Computed values

MACE-MPA-0 (machine-learned potential) predicts that Hg2SnGeP4 [I-4, tetragonal] has a lowest optical phonon at the zone centre (negative if imaginary) of 26.49 cm⁻¹.
HSE gives ScIn3AlN5 [R3m] a lowest optical phonon at the zone centre (negative if imaginary) of 57.77 cm⁻¹.
GGA-PBEsol gives NbHfTaC3 [Imm2, orthorhombic] a lowest optical phonon at the zone centre (negative if imaginary) of 141.4 cm⁻¹, an electron-phonon coupling constant λ of 0.582 and an electrons' mean free path at 300 K of 5.793 nm.
HSE gives LaIr2B2N [I4/mmm, tetragonal] (-0.8% uniaxial deformation along [001]) a lowest optical phonon at the zone centre (negative if imaginary) of 103.8 cm⁻¹.